Computed values

Compound, Symmetry, Theory, Direct contribution to the absorption coefficient at 589 nm [per μm], Photovoltaic efficiency limit of a 0.5 μm film from direct optical transitions [%]
PtRb2I6, Fm-3m, r2SCAN+rVV10 shifted to the HSE06 gap, 11, 14.4
Ca6Sn2NH, Fm-3m, r2SCAN shifted to the HSE06 gap, 30, 31.3